Calculations on CdSe6Tl2U2 in No. 12 with r2SCAN+rVV10 yield a sizes of spin moments (with spin-orbit coupling, U) of 1.88 μB. Calculations on C3Cr2P3Ta4 in No. 15 with r²SCAN yield a sizes of spin moments (with spin-orbit coupling, Cr) of 2.20 μB and a net spin moment (with spin-orbit coupling) of 4.48 μB per formula unit. With r2SCAN+U, we obtain for CuIrO6Ta in No. 7 a sizes of spin moments (with spin-orbit coupling, Cu) of 0.71 μB and a sizes of spin moments (with spin-orbit coupling, Ir) of 0.63 μB. Calculations on FeMg2Pt5 in No. 55 with r²SCAN yield a sizes of spin moments (with spin-orbit coupling, Fe) of 3.46 μB.